Crystal & Symmetry & Case & Theory & Remark & Lowest optical phonon at the zone centre (negative if imaginary) [cm⁻¹] \\
\hline
Y$_{2}$In$_{2}$Se$_{5}$S & Cm & ε = -4.5% along [001], all other strain components zero & r²SCAN+D3(BJ) & - & 27.62 \\
PtPd$_{6}$Au & Fm-3m & - & HSE06 & - & 88.93 \\
NbCo$_{4}$Al$_{5}$ & P4/mmm & - & MACE-MPA-0 (machine-learned potential) & - & 93.63 \\
ScCu$_{4}$Ga & F-43m & - & HSE06 & - & 82.87 \\
Cu$_{2}$IrAg & P4/mmm & - & PET-OMAD-S (machine-learned potential) & - & -28.44 \\
Hf$_{2}$Ta$_{3}$NbC$_{6}$ & P-3m1 & - & SevenNet-l3i5 (machine-learned potential) & - & 65.23 \\
InSbO$_{3}$ & R3m & - & SevenNet-0 (machine-learned potential) & - & 103.9 \\
Zn$_{2}$SiGeSe$_{6}$ & R3 & - & r²SCAN+D3(BJ) & - & 61.31 \\
Ba2RuAlO6 & Fm-3m & +3% shear strain between [110] and [001] & PBEsol & not the ground state & 130.8 \\
TiPdGe & P-62m & +3.6% (0001) biaxial strain & SevenNet-0 (machine-learned potential) & - & 62.15 \\
stannite copper zinc germanium sulfide & - & -0.5% biaxial strain in the (001) plane & CHGNet 0.3.0 (machine-learned potential) & - & 57.99 \\
V$_{3}$Ag$_{2}$ & I4/mmm & - & PBEsol & - & 101.9 \\